Simulation summary

Ag3NpS4 (P2/c) was studied in r2SCAN, where its formation energy equals -0.75 eV per atom. Pb3TiO5 (P21) was studied in r²SCAN+rVV10, where its formation energy equals -1.96 eV per atom. Within r2SCAN, Ba2Ag4GaSn3 (P-4m2, no. 115) is found to have a formation energy of -0.38 eV per atom. Within r²SCAN+U, BaCaFeF7 (P2/c, no. 13) is found to have a formation energy of -3.63 eV per atom. Within r2SCAN, Na2Zn2S3 (C2/c, no. 15) is found to have a formation energy of -1.13 eV per atom. Within PBEsol, Nb8Mo6IrRu (Fmmm, no. 69) is found to have a formation energy of -0.21 eV per atom. PtSe (R3m) was studied in optB88-vdW, where its formation energy equals -0.07 eV per atom. TiCrC2 (R-3m, no. 166) was studied in r2SCAN, where its formation energy equals -0.42 eV per atom. CsS3 (P-1, no. 2) was studied in r²SCAN+rVV10, where its formation energy equals -0.69 eV per atom. Within r2SCAN, ZrAg4 (Pnma) is found to have a formation energy of -0.04 eV per atom. YLaSi2 (Pmc21) was studied in PBEsol, where its formation energy equals -0.82 eV per atom. VAgAl2 (P4/mmm) was studied in WC (remark: doubtful: it includes the strain energy of another functional's geometry), where its formation energy equals -0.16 eV per atom. HgCd2S3 (Cc, no. 9) was studied in r²SCAN+rVV10, where its formation energy equals -0.59 eV per atom. ScTi2N (Cmmm, no. 65) was studied in HSE06, where its formation energy equals -0.99 eV per atom. Within OFR2, Rh3Ru (Pm-3m, no. 221) is found to have a formation energy of 0.04 eV per atom. TiCoRhSi (Cmmm) (2 + 2 superlattice) was studied in PET-OMat-S (machine-learned potential), where its formation energy equals -0.74 eV per atom. Within r²SCAN+U, Cs2KNpF6 (R-3m, no. 166) is found to have a formation energy of -3.40 eV per atom. TaNbPd (P4/nmm, no. 129) was studied in HSE06, where its formation energy equals -0.35 eV per atom. Within r2SCAN, Mn5CoSn6 (Immm, no. 71) (remark: doubtful: it includes the strain energy of another functional's geometry) is found to have a formation energy of 0.00 eV per atom. Within r²SCAN+rVV10, C4H10N14O3 (P-1, no. 2) is found to have a formation energy of 0.04 eV per atom. Within PBEsol, Au3AgIn5 (I-4m2, no. 119) is found to have a formation energy of -0.19 eV per atom. Within PBEsol, LaMnSb2 (P4/nmm, no. 129) is found to have a formation energy of -0.62 eV per atom. Within r²SCAN+U, Cu2MnCr3O8 (R-3m, no. 166) is found to have a formation energy of -1.86 eV per atom. Rb2FeCrSe4 (Fddd, no. 70) was studied in r²SCAN+rVV10, where its formation energy equals -0.97 eV per atom.